Formula & Space group & Case & Functional & Result \\
\hline
Ce2PuN4 & Pbam & - & r²SCAN & site-resolved magnetic moment (Ce) 0.17 μ_B; site-resolved magnetic moment (Pu) 3.46 μ_B \\
InAl3Sb4 & P3m1 & - & GGA-PBEsol & a 4.409 Å; cell parameter along the c axis 14.53 Å; theoretical density 4.636 g/cm3; avg. NN distance r_NN 2.690 Å \\
TiW2Mo4Al & R-3m & 100% unlike-species pairs, R-3m ordering & PET-OMat-S (machine-learned potential) & mean atomic volume 15.7 A^3/atom \\
CaY2ZrAs4 & P2/m & - & r²SCAN & Y 4d orbital occupancy per atom 2.0; Zr 4d orbital occupancy per atom 2.7; As 4s orbital occupancy per atom 1.6; barycentre of the filled part of the As 4s band referenced to the Fermi energy -10.36 eV; As 4p orbital occupancy per atom 4.1; barycentre of the filled part of the As 4p band referenced to the Fermi energy -2.25 eV \\
NaGd2F7 & R-3m & 155Gd Mössbauer parameters & r²SCAN & δ(Gd) relative to the SmPd3 source 0.61 mm/s; quadrupole coupling eQV_zz at the Gd site -7.19 mm/s; V_zz at the Gd nucleus -16.3 ×10²¹ V/m²; (V_xx − V_yy)/V_zz at the Gd site 0.00 \\
Y5CuS4 & C2/m & - & r²SCAN & interband imaginary permittivity ε″ at 3 eV 3.5; interband imaginary permittivity ε″ at 5 eV 4.7 \\
ScZrB24 & R-3m & - & r²SCAN & mean atomic volume 7.8 A^3/atom \\
CoU2O6 & P321 & evaluated at temperature T = 300 K & r²SCAN+U & cubic anharmonic force as a percentage of the harmonic force at classical thermal displacements 15; % of heat-carrying phonon scattering from 4ph processes 3; 100 × κ_C/(κ_P + κ_C) 12 \\